[DFT-r2SCAN] monoclinic Ga2B2AsPSb2 [No. 5]: ΔHf = -0.01 eV per atom
[DFT (LDA)] triclinic TlSb2Se [No. 2] (remark: doubtful: it includes the strain energy of another functional's geometry): ΔHf = 0.00 eV per atom
[r²SCAN+U+rVV10] monoclinic Tl2WI2Cl4 [No. 12]: ΔHf = -0.92 eV per atom
[DFT-r2SCAN] rhombohedral Y8NiSe3S4 [No. 166]: ΔHf = -1.95 eV per atom
[DFT-HSE06] monoclinic Lu2TaNbSe8 [No. 3]: ΔHf = -1.20 eV per atom
[DFT (LDA)] monoclinic LaTlInSbSe4 [No. 10] (remark: doubtful: it includes the strain energy of another functional's geometry): ΔHf = -0.76 eV per atom
[DFT-r2SCAN] monoclinic AgSb3S6 [No. 11]: ΔHf = -0.17 eV per atom
[DFT-r2SCAN] tetragonal SrCu4Sb2 [No. 136]: ΔHf = -0.24 eV per atom
[r²SCAN+rVV10] orthorhombic K3LuP2 [No. 72]: ΔHf = -0.82 eV per atom
[r²SCAN+rVV10] TlGdOSe [P4/nmm]: ΔHf = -2.23 eV per atom
[r²SCAN+rVV10] triclinic Cs7NbIn3As5 [No. 2]: ΔHf = -0.64 eV per atom
[DFT-r2SCAN] orthorhombic HfZrRh2Pd2Ag2 [No. 47], 2 + 2 superlattice: ΔHf = -0.61 eV per atom
[DFT-r2SCAN] rhombohedral Sc2Ir3Sn2 [No. 160]: ΔHf = -0.84 eV per atom
[r²SCAN+rVV10] TeO3 [R-3c]: ΔHf = -1.01 eV per atom [observed: formation enthalpy -348 kJ/mol (298 K)]
[DFT-r2SCAN] rhombohedral Y8ZnHf7N16 [No. 166]: ΔHf = -1.86 eV per atom
[r²SCAN0] orthorhombic EuCdGeSe4 [No. 40]: ΔHf = -1.12 eV per atom
[DFT-r2SCAN] cubic Sr2YRuO6 [No. 225]: ΔHf = -2.69 eV per atom
[DFT-r2SCAN] rhombohedral Cs6Ba2CaI12 [No. 148]: ΔHf = -1.88 eV per atom
[optB86b-vdW] rhombohedral ordered GaP0.2Sb0.8 [No. 160] (remark: doubtful: it includes the strain energy of another functional's geometry): ΔHf = -0.13 eV per atom
[DFT-r2SCAN] Mn4AlSnGe [C2/m]: ΔHf = -0.14 eV per atom
[r²SCAN+U] monoclinic SrFe4Cm3O12 [No. 6]: ΔHf = -2.58 eV per atom
[DFT-r2SCAN] rhombohedral ZrTiV3Co [No. 160]: ΔHf = -0.11 eV per atom
[r²SCAN+rVV10] tetragonal Cd3BeS4 [No. 121]: ΔHf = -0.87 eV per atom
[DFT-PBEsol] ScAu6Zn [Cm]: ΔHf = -0.33 eV per atom
[r²SCAN+D3(BJ)-ATM] tetragonal Fr2PIBr4 [No. 107]: ΔHf = -1.31 eV per atom
[DFT-r2SCAN] monoclinic Sr3PdZn [No. 11]: ΔHf = -0.33 eV per atom
[DFT-r2SCAN] orthorhombic YInW2N6 [No. 61]: ΔHf = -0.73 eV per atom
[BEEF-vdW] BiTaO4 [Pnna]: ΔHf = -2.24 eV per atom
[DFT-r2SCAN] Li4BiInO6 [C2]: ΔHf = -1.77 eV per atom
[r²SCAN+rVV10] tetragonal CaZn2Al2 [No. 139]: ΔHf = -0.33 eV per atom
[r²SCAN+rVV10] TiAg5 [P4/mmm] (remark: doubtful: it includes the strain energy of another functional's geometry): ΔHf = 0.04 eV per atom
[DFT-HSE06] cubic IrGa2 [No. 225] (remark: doubtful: it includes the strain energy of another functional's geometry): ΔHf = -0.46 eV per atom